Simulation summary

When GeIrF8 (P2/c, #13) is calculated with r²SCAN+rVV10, the unit-cell volume (20 atoms) is 237.2 Å³. When the magnesium titanium iridium boride Mg2TiIr5B2 (P4/mbm, #127) is calculated with DFT-r2SCAN, the unit-cell volume (Z = 2) is 263.4 Å³ and the volume per atom is 13.17 Å³. When the strontium gold nitride Sr2AuN (R-3m, #166) is calculated with PET-OMat-S (machine-learned potential), the unit-cell volume (hexagonal axes, Z = 3) is 298.3 Å³. When MnNiSeTe (P3m1) is calculated with DFT-PBE, the unit-cell volume is 75.37 Å³ and the number of atoms in the cell is 4. We ran DFT-PBEsol on Na2KPdCl5F (Cm, #8) and found that its unit-cell volume is 465.8 Å³ and its number of formula units Z is 2. When the barium iridium oxide Ba3IrO5 (P4bm, #100) is calculated with r²SCAN+rVV10, the unit-cell volume (Z = 2) is 322.9 Å³. When AgCuAl2 intermetallic (R3m, #160) is calculated with PET-OMAD-S (machine-learned potential), the unit-cell volume (hexagonal axes) is 179.5 Å³ and the number of formula units Z is 3. When BaSrNF (R3m, #160) is calculated with DFT-r2SCAN, the unit-cell volume (hexagonal axes) is 248.2 Å³ and the number of atoms in the cell is 12.